Calculated properties

In2B3N5 (I-4m2), at 2 GPa | DFT-r2SCAN | cell volume per atom 9.0 A^3/atom
At$_3$Cl$_3$Zr$_2$ (#38) | r2SCAN+rVV10 shifted to the HSE06 gap | RI at 589 nm (along a) 0.60 | n$_b$(589 nm) 2.39 | n (E ∥ c, λ = 589 nm) 2.32
La12Co5S (C2/m) | r2SCAN+rVV10 | number of 5d electrons per lanthanum atom in filled states 2.3 | normalized first moment of the occupied La 5d projected density of states about E$_F$ -1.55 eV | number of 4f electrons per lanthanum atom in filled states 0.2 | normalized first moment of the occupied La 4f projected density of states about E$_F$ -1.45 eV | number of 3d electrons per cobalt atom in filled states 7.9 | normalized first moment of the occupied Co 3d projected density of states about E$_F$ -1.71 eV
Ag$_2$O$_8$PdS$_2$ (#2) | DFT-r2SCAN | number of 4d electrons per silver atom in filled states 9.9 | mean energy of the filled silver 4d states measured from the valence band edge -1.10 eV | number of 4d electrons per palladium atom in filled states 8.6 | mean energy of the filled palladium 4d states measured from the valence band edge -1.57 eV | number of 3p electrons per sulfur atom in filled states 1.2 | mean energy of the filled sulfur 3p states measured from the valence band edge -7.45 eV
CaGeS$_2$ (#26) | DFT-r2SCAN | electron effective mass along [010] 0.20 m₀ | electron effective mass along the a axis 0.34 m₀ | electron m* (∥ c) 0.49 m₀
strontium cobalt vanadate (#110) | r2SCAN+U | elastic constant C$_{11}$ 157 GPa | elastic constant C$_{12}$ 67.3 GPa | elastic constant C$_{13}$ 63.9 GPa | elastic constant C$_{33}$ 143 GPa | elastic constant C$_{44}$ 48.2 GPa | elastic constant C$_{66}$ 43.3 GPa
RuTa2O7F (Cmmm) | DFT-r2SCAN | number of 2p electrons per fluorine atom in filled states 5.5 | mean energy of the filled fluorine 2p states measured from the valence band edge -5.02 eV
CdSnTe$_4$Zn$_2$ (#82), ε_[001] = +0.75%, uniaxial | vdW-DF2 | cell volume per atom 38.3 A^3/atom
AtFSr (#129) | r2SCAN+rVV10 shifted to the HSE06 gap | refractive index for 589 nm light polarised normal to the c axis 2.08 | n (E ∥ c, λ = 589 nm) 1.99
Cd$_3$MgS$_2$SeTe (#38) | BEEF-vdW | heat of formation -0.75 eV atom⁻¹
6H-lead iodide (#156) | r2SCAN shifted to the HSE06 gap with spin–orbit coupling | refractive index for 589 nm light polarised normal to the c axis 3.08 | n (E ∥ c, λ = 589 nm) 2.82; vs expt.: PbI2 (P-3m1): refractive index = 2.8 (at 589 nm, in the basal plane), refractive index = 2.13 (at 589 nm, along c)
In$_9$Sn$_2$Sr$_3$ (#71) | DFT-r2SCAN | intensity reflection coefficient at 450 nm 68 % | intensity reflection coefficient at 550 nm 64 % | intensity reflection coefficient at 633 nm 62 % | intensity reflection coefficient at 650 nm 63 %